Computed values

At the r²SCAN+rVV10 level, Al5AsP4 [Cmc21] shows a M_tot of 0.00 μB per formula unit.
At the r²SCAN+U level, Ru2VO5 [Cc] shows a M_tot of 1.00 μB per formula unit.
At the DFT-r2SCAN level, UCr6P4 [P-6m2] shows a M_tot of 0.00 μB per formula unit.
According to AM05, CoFe [Pm-3m] has a M_tot of 4.49 μB per formula unit.